Calculated properties

crystal, space group, system, theory, remark, upper limit of the stable charge-state range [e]
ZB GaAs, -, Si_As–V_Ga complex, HSE06, Si_As–v_Ga(0) can rearrange into a lower defect; Si_As–v_Ga can rearrange into a lower defect; shallow levels aren't counted, 0
β-Ga₂O₃, "C2/m, monoclinic", Ca_Ga–Mg_Ga complex, HSE06, the host may rearrange around Ca_Ga–Mg_Ga(+1); shallow levels aren't counted, 1